Q: What does r2SCAN+D3(BJ) give for In2SeS4 [C2/m] (remark: doubtful: the cell and its end members may not have kept one structure)?
A: The E$_{mix}$ (ref. In$_2$Se$_5$ and In$_2$S$_5$, both C2/m) is -63.14 meV per atom.